First-principles data

Mg-Zn-Ga compound Mg2Zn2Ga7 in C2/m, no. 12; DFT-r2SCAN; first-neighbor distance r(Zn–Zn): 2.59 angstrom; first-neighbor distance r(Ga–Ga): 2.60 angstrom; distance between the nearest zinc and gallium atoms: 2.63 angstrom; distance between the nearest magnesium and gallium atoms: 2.78 angstrom
α-quartz SiO2 in P3_221, no. 154, As(Si)–F(O) complex; DFT-HSE06; metastable (2+/+) level relative to the valence band maximum: 1.83 eV; metastable (2+/+) level's depth below the conduction band minimum: 5.95 eV; metastable (+/0) level relative to the valence band maximum: 1.73 eV; metastable (+/0) level's depth below the conduction band minimum: 6.05 eV; metastable (0/−) level relative to the valence band maximum: 7.50 eV; metastable (0/−) level's depth below the conduction band minimum: 0.28 eV
FeCrP2O8 in R3, no. 146; r2SCAN+U; shear modulus μ: 67.3 GPa; Young's modulus of elasticity: 177 GPa; Poisson's ratio: 0.32; ρ_calc: 3.53 g/cm³; bulk modulus under hydrostatic loading: 159 GPa; universal anisotropic index: 0.08
Zn3PbSSe3 in Pmm2, no. 25, cell parameters taken from PbCd3SSe3; DFT-r2SCAN; lowest Γ-point phonon frequency excluding acoustic modes (imaginary reported as negative): -84.11 1/cm; average electronic part of the relative permittivity: 6.687; polarization-averaged long-wavelength refractive index: 2.586
Sc-Ni-Cu compound Sc3NiCu2 in Cmmm, no. 65, -1.5% isotropic strain within the (001) plane; DFT-r2SCAN; lowest Γ-point phonon frequency excluding acoustic modes (imaginary reported as negative): 53.58 1/cm
Ti-Rh-Sn compound Ti6RhSn2 in P-62m, no. 189; DFT-r2SCAN; unscreened free-electron (Drude) plasma energy: 3.50 eV; minimum principal-axis bare plasma energy ħω_p,min: 1.55 eV; lowest plasmon energy ħω_pl: 15.88 eV; −ε1/ε2 at 633 nm: 0.01; fraction of incident sunlight absorbed by an opaque specimen: 44 %; VLT (10 nm film): 27 %
Ag2FeSnS4 in I-42m, at 300 K; DFT-r2SCAN; intragrain lattice thermal conductivity along a for a grain size of 100 nm: 1.2 W/mK; lattice contribution to the thermal conductivity along b within one grain of size 100 nm: 1.2 W/mK; κL along c in a single 100 nm grain: 0.64 W/mK
PdNi3Ti2HfAs4 in Pm, no. 6, holes; HSE06 + SOC; Seebeck coefficient at 900 K and a carrier concentration of 1e+18 cm⁻³: -9 μV/K; Seebeck coefficient at 900 K and a carrier concentration of 1e+19 cm⁻³: -8 μV/K; Seebeck coefficient at 900 K and a carrier concentration of 1e+20 cm⁻³: 0 μV/K; Seebeck coefficient at 900 K and a carrier concentration of 1e+21 cm⁻³: 45 μV/K
La2ZnSn2 in C2/m; DFT-r2SCAN; interband imaginary permittivity ε″ at 3 eV: 15; interband imaginary permittivity ε″ at 5 eV: 9.6
cubic Fe4N(110)/B3 AlSb(110) contact; r2SCAN+rVV10 with HSE06 band edges (remark: this method failed a lab check: a barrier's change between two metals on one substrate); electron barrier height: 1.00 eV; hole barrier height: 0.549 eV
La3CSb in Pm-3m; DFT (LDA); lowest Γ-point phonon frequency excluding acoustic modes (imaginary reported as negative): 83.75 1/cm
D022 Al3Ti, Pd(Al) center (site 2 of 2), 1/27 substitution; vdW-DF3-opt1; DOS within ~0.4 eV of EF: 0.548 states/eV per atom